First-principles data

crystal, space group, method, crystallographic density Dx [g/cm^3], formation energy with respect to competing phases [meV/atom]
orthorhombic K3FeO4 (potassium ferrate(V)), Pnma, r²SCAN+U, 2.93, 3